Simulation summary

PET-MAD-S 1.6 (machine-learned potential) gives Al2B3As3Sb2 in Imm2 a volume of the unit cell (20 atoms) of 379.7 Å³.
BEEF-vdW predicts that PbSn4Te5 in R-3m has a cell volume (hexagonal axes, 30 atoms) of 1038 Å³.
HISS predicts that Zr3In2Ga in P4/mmm has a unit-cell volume of 124.1 Å³ and a number of formula units Z of 1.
MACE-MPA-0 (machine-learned potential) gives CrMn2S3 in C2/m a volume of the conventional unit cell of 392.1 Å³ and a number of formula units Z of 4.
LDA gives La3Al in Pm-3m a cell volume (Z = 1) of 117.4 Å³ and a volume per atom of 29.35 Å³.
r²SCAN predicts that BaCu4O5 in C2/m has a unit cell volume (Z = 16) of 2077 Å³.
PBEsol predicts that silver indium telluride (AgInTe2) in Pna21 has a unit cell volume of 528.0 Å³, a number of atoms in the cell of 16 and a volume per atom of 33.00 Å³.
optB88-vdW gives Ba2RuAlO6 in Fm-3m (remark: not the ground state) a unit cell volume of 504.6 Å³ and a number of atoms in the cell of 40.
r2SCAN+U predicts that copper gallium oxide (CuGaO2) in I-4m2 has a unit cell volume (Z = 2) of 108.2 Å³ and a volume per atom of 13.52 Å³.
r²SCAN gives LiLuS2 in I41/amd a cell volume (16 atoms) of 310.9 Å³.
PBEsol predicts that Zn3CdO4 in Pm-3m has a unit cell volume of 85.28 Å³ and a number of formula units Z of 1.
r²SCAN gives Cd3Mg2STe4 in Imm2 a unit cell volume of 649.7 Å³, a number of formula units Z of 2 and a volume per atom of 32.49 Å³.
PBE predicts that YCo4As3 in P4/mmm has a unit cell volume of 118.0 Å³ and a number of formula units Z of 1.
PBE predicts that K2TaNbO6 in R3m has a volume of the unit cell (hexagonal axes) of 394.6 Å³ and a number of formula units Z of 3.
r²SCAN gives Be3ZnTe4 in P-43m a volume of the unit cell (Z = 1) of 192.7 Å³ and a volume per atom of 24.08 Å³.
PET-OMAD-S (machine-learned potential) predicts that Cd2Zn2TeSe3 in R3m has a conventional cell volume (hexagonal axes) of 638.8 Å³ and a number of atoms in the cell of 24.
rev-vdW-DF2 gives SF4 in Fdd2 a unit cell volume of 641.6 Å³, a number of atoms in the cell of 40 and a volume per atom of 16.04 Å³.
r²SCAN predicts that MnCo2H3 in Immm has a unit cell volume of 81.96 Å³ and a number of formula units Z of 2.
LDA gives CaSn in Cmcm a unit cell volume of 226.2 Å³, a number of atoms in the cell of 8 and a volume per atom of 28.27 Å³.
EAM (force field) gives Mo2W2Pd7Pt in Pmm2 a unit cell volume (Z = 1) of 191.3 Å³ and a volume per atom of 15.94 Å³.
PBEsol gives Fe2CoPt in Pmmm a volume of the conventional unit cell of 48.66 Å³, a number of formula units Z of 1 and a volume per atom of 12.16 Å³.
PET-OMat-S (machine-learned potential) gives C in Fd-3m a unit cell volume of 45.64 Å³, a number of atoms in the cell of 8 and a volume per atom of 5.705 Å³.
PBEsol predicts that ScHfZr3AlN2 in P3m1 has a conventional cell volume of 134.5 Å³ and a number of formula units Z of 1.
r²SCAN gives Ni3SnP6 in P2/m a unit cell volume (10 atoms) of 150.0 Å³ and a volume per atom of 15.00 Å³.